Computed values

the junction between indium phosphide and In0.5Ga0.5As0.9375P0.0625 grown on InP(001) was studied in HSE06 with spin–orbit coupling, where its electron barrier from the first layer into the second equals -0.263 eV, its hole barrier from the first layer into the second equals -0.424 eV, its calculated first layer's gap equals 1.384 eV and its calculated second layer's gap equals 0.698 eV.
Within HSE06 with spin–orbit coupling, the junction between InAs1−xPx (x = 0.1875) and indium arsenide grown on GaSb(110) is found to have an electron barrier from the first layer into the second of -0.053 eV, a hole barrier from the first layer into the second of -0.054 eV, a calculated first layer's gap of 0.360 eV and a calculated second layer's gap of 0.253 eV.
Within HSE06 with spin–orbit coupling, Ge/Si0.1875Ge0.8125 on Ge(110) is found to have an electron barrier from the first layer into the second of -0.041 eV, a hole barrier from the first layer into the second of 0.129 eV, a calculated first layer's gap of 0.716 eV and a calculated second layer's gap of 0.804 eV.
In0.125Ga0.875As/In0.0625Al0.4375Ga0.5As on In0.125Ga0.875As(001) was studied in HSE06 with spin–orbit coupling, where its electron barrier from the first layer into the second equals 0.484 eV, its hole barrier from the first layer into the second equals 0.240 eV, its calculated first layer's gap equals 1.05 eV and its calculated second layer's gap equals 1.78 eV.
Within HSE06 with spin–orbit coupling, the junction between ZnxCd1−xSe (x = 0.4375) and In0.5625Al0.4375As0.125P0.4375Sb0.4375 grown on InP(110) (remark: this method failed a lab check: barrier for electrons) is found to have an electron barrier from the first layer into the second of 0.727 eV.
Within HSE06 with spin–orbit coupling, the junction between Al0.75Ga0.25As0.0625Sb0.9375 and In0.3125Ga0.6875As0.5625Sb0.4375 grown on In0.125Ga0.875Sb(001) is found to have an electron barrier from the first layer into the second of -1.036 eV, a hole barrier from the first layer into the second of -0.221 eV, a calculated first layer's gap of 1.352 eV and a calculated second layer's gap of 0.095 eV.
Within HSE06 with spin–orbit coupling, In0.75Al0.1875Ga0.0625As/In0.1875Al0.8125As0.25Sb0.75 on InAs0.9375Sb0.0625(001) is found to have an electron barrier from the first layer into the second of 1.12 eV, a hole barrier from the first layer into the second of -0.170 eV, a calculated first layer's gap of 0.506 eV and a calculated second layer's gap of 1.46 eV.
the junction between InxGa1−xAs (x = 0.25) and Al0.0625Ga0.9375As0.75P0.25 grown on GaAs(001) was studied in HSE06 with spin–orbit coupling, where its electron barrier from the first layer into the second equals 0.402 eV, its hole barrier from the first layer into the second equals 0.216 eV, its calculated first layer's gap equals 0.950 eV and its calculated second layer's gap equals 1.57 eV.
Within a dielectric-dependent hybrid with spin–orbit coupling, the junction between BaxCa1−xZrO3 (x = 0.5) and lead zirconate grown on PbZrO3(001) (remark: this method failed a lab check: barrier for electrons) is found to have an electron barrier from the first layer into the second of -0.845 eV.
Within HSE06 with spin–orbit coupling, the junction between AlAs1−xPx (x = 0.0625) and In0.3125Al0.6875As0.625P0.375 grown on GaAs(001) is found to have an electron barrier from the first layer into the second of 0.069 eV, a hole barrier from the first layer into the second of -0.131 eV, a calculated first layer's gap of 1.987 eV and a calculated second layer's gap of 1.925 eV.
the junction between aluminum nitride and In0.25Al0.625Ga0.125N grown on GaN(0001) was studied in HSE06 with spin–orbit coupling, where its electron barrier from the first layer into the second equals -1.398 eV, its calculated first layer's gap equals 5.080 eV and its calculated second layer's gap equals 3.343 eV.
the junction between In0.5625Al0.1875Ga0.25As and In0.75Ga0.25As0.1875P0.8125 grown on InP(001) was studied in HSE06 with spin–orbit coupling, where its electron barrier from the first layer into the second equals 0.119 eV, its hole barrier from the first layer into the second equals 0.192 eV, its calculated first layer's gap equals 0.882 eV and its calculated second layer's gap equals 1.19 eV.
the junction between cadmium selenide and Zn0.5625Mg0.4375Se0.3125Te0.6875 grown on ZnTe(110) was studied in HSE06 with spin–orbit coupling, where its electron barrier from the first layer into the second equals 1.12 eV, its hole barrier from the first layer into the second equals -0.343 eV, its calculated first layer's gap equals 1.38 eV and its calculated second layer's gap equals 2.16 eV.
the junction between InxGa1−xP (x = 0.25) and AlxGa1−xAs (x = 0.9375) grown on GaAs(001) was studied in HSE06 with spin–orbit coupling, where its electron barrier from the first layer into the second equals -0.090 eV, its hole barrier from the first layer into the second equals 0.140 eV, its calculated first layer's gap equals 1.919 eV and its calculated second layer's gap equals 1.968 eV.
the junction between β-(AlxGa1−x)2O3 (x = 0.375) and β-Al0.25In0.25Ga1.5O3 grown on β-Al0.25In0.25Ga1.5O3(010) was studied in a dielectric-dependent hybrid with spin–orbit coupling, where its electron barrier from the first layer into the second equals -0.711 eV, its calculated first layer's gap equals 5.647 eV and its calculated second layer's gap equals 4.944 eV.
Within HSE06 with spin–orbit coupling, the junction between AlAs1−xPx (x = 0.5625) and gallium phosphide grown on GaP(001) is found to have an electron barrier from the first layer into the second of 0.580 eV, a hole barrier from the first layer into the second of -0.234 eV, a calculated first layer's gap of 1.87 eV and a calculated second layer's gap of 2.22 eV.
Within HSE06 with spin–orbit coupling, the junction between germanium and Si1−xGex (x = 0.9375) grown on Si0.3125Ge0.6875(001) is found to have an electron barrier from the first layer into the second of 0.00859 eV, a hole barrier from the first layer into the second of 0.0650 eV, a calculated first layer's gap of 0.699 eV and a calculated second layer's gap of 0.773 eV.
the junction between ZnxCd1−xSe (x = 0.5625) and magnesium sulfide grown on Zn0.625Cd0.375Se(001) was studied in HSE06 with spin–orbit coupling, where its electron barrier from the first layer into the second equals 1.10 eV, its hole barrier from the first layer into the second equals 1.44 eV, its calculated first layer's gap equals 1.80 eV and its calculated second layer's gap equals 4.33 eV.
Within a dielectric-dependent hybrid with spin–orbit coupling, the junction between lead zirconate and LaAlxY1−xO3 (x = 0.5) grown on LaAl0.5Y0.5O3(001) (remark: this method failed a lab check: barrier for electrons) is found to have an electron barrier from the first layer into the second of 2.509 eV.
Within HSE06 with spin–orbit coupling, the junction between gallium arsenide and InxGa1−xP (x = 0.375) grown on GaAs(110) is found to have an electron barrier from the first layer into the second of 0.194 eV, a hole barrier from the first layer into the second of 0.436 eV, a calculated first layer's gap of 1.304 eV and a calculated second layer's gap of 1.935 eV.
the junction between In0.1875Al0.8125As0.75Sb0.25 and In0.375Ga0.625As0.875Sb0.125 grown on InP(001) was studied in HSE06 with spin–orbit coupling, where its electron barrier from the first layer into the second equals -0.834 eV, its hole barrier from the first layer into the second equals -0.296 eV, its calculated first layer's gap equals 1.631 eV and its calculated second layer's gap equals 0.502 eV.
Within a dielectric-dependent hybrid with spin–orbit coupling, the junction between strontium zirconate and lanthanum scandate grown on SrZrO3(001) (remark: this method failed a lab check: barrier for electrons) is found to have an electron barrier from the first layer into the second of 0.710 eV.
the junction between zinc selenide and ZnS1−xSex (x = 0.5625) grown on ZnSe(001) was studied in HSE06 with spin–orbit coupling, where its electron barrier from the first layer into the second equals 0.066 eV, its hole barrier from the first layer into the second equals 0.160 eV, its calculated first layer's gap equals 2.323 eV and its calculated second layer's gap equals 2.549 eV.
In0.75Al0.25As/In0.1875Al0.8125As on InP(001) was studied in HSE06 with spin–orbit coupling, where its electron barrier from the first layer into the second equals 0.601 eV, its hole barrier from the first layer into the second equals 0.274 eV, its calculated first layer's gap equals 0.878 eV and its calculated second layer's gap equals 1.753 eV.
the junction between indium arsenide and AlAs1−xSbx (x = 0.1875) grown on InP(001) was studied in HSE06 with spin–orbit coupling, where its electron barrier from the first layer into the second equals 0.831 eV, its hole barrier from the first layer into the second equals 0.342 eV, its calculated first layer's gap equals 0.319 eV and its calculated second layer's gap equals 1.491 eV.
Al0.75Ga0.25P/GaAs on GaAs(001) was studied in HSE06 with spin–orbit coupling, where its electron barrier from the first layer into the second equals 0.202 eV, its hole barrier from the first layer into the second equals -0.746 eV, its calculated first layer's gap equals 1.848 eV and its calculated second layer's gap equals 1.304 eV.